We ran r2SCAN meta-GGA on tetragonal Rh₂ZrY (No. 123) and found that its mean Bader basin volume V_Bader of Y is 14.9 Å^3, its mean Bader basin volume V_Bader of Zr is 13.2 Å^3 and its mean Bader basin volume V_Bader of Rh is 23.8 Å^3. When monoclinic Sn₄Ag₂Pd (No. 12) is calculated with HSE06 hybrid DFT, the computed E_gap is 0.00 eV. When cubic HgNi₄Np (No. 216) is calculated with r2SCAN meta-GGA, the magnitude of the spin contribution to the neptunium magnetic moment in the presence of SOC is 2.86 μB. When tetragonal Sr₂Pd₄As₃Pb (No. 115) is calculated with DFT-LDA, the computed E_gap is 0.00 eV.